Calculated properties

- orthorhombic RbMoO$_2$(AsO$_4$) in Fddd, no. 70: HSE06 net magnetic moment 0.00 μB/formula unit
- CaNiOS in Pmmm: PBEsol (remark: another spin order may be lower) magnetic moment 0.93 μB per formula unit
- Mg10Cd4SnTe16 in Imm2: r²SCAN+rVV10 total magnetic moment 0.00 μB/formula unit
- NiV3O8 in P1: r²SCAN+U (remark: the magnetic order is undecided) total magnetic moment 3.0 μB per formula unit
- orthorhombic Cu$_2$PtNi in Cmmm, no. 65: LDA total magnetic moment per formula unit 0.31 μB
- tetragonal Ca$_3$Pd$_4$B$_4$C$_3$ in I4/mmm, no. 139: r²SCAN+rVV10 total magnetic moment per formula unit 0.00 Bohr magnetons
- trigonal Ba$_3$Bi$_2$TeO$_9$ in P-3c1, no. 165: r2SCAN total spin moment per formula unit 0.00 μB
- Sr2MnReO6 in P21/c: r2SCAN magnetic moment per formula unit 3.65 μB
- hexagonal Hf$_2$MoMn$_3$ in P6$_3$/mmc, no. 194: r2SCAN total magnetic moment 0.00 μB per formula unit
- tetragonal LaNiZn$_4$Ge$_2$ in P4/mmm, no. 123: r2SCAN total magnetization 0.00 μB per formula unit
- orthorhombic Sr$_2$Zn$_3$O$_5$ in Immm, no. 71: HSE06 magnetic moment 0.00 μB/formula unit
- orthorhombic SrCo$_2$Si$_2$ in Cmcm, no. 63: r2SCAN net moment 0.00 μB/formula unit
- monoclinic BiBO$_3$ in P2$_1$/c, no. 14: r²SCANh total spin moment 0.00 μB/formula unit
- AuScS2 in R-3m: r²SCAN+rVV10 total magnetic moment per formula unit 0.00 μB
- rhombohedral Ba$_3$Cr$_2$O$_8$ in R-3m, no. 166: r2SCAN (remark: the magnetic order is undecided) total magnetic moment 0.00 μB per formula unit
- monoclinic Cu$_2$Ni$_6$O$_7$(OH)$_2$ in C2/m, no. 12: r²SCAN+rVV10 magnetic moment 0.00 μB/formula unit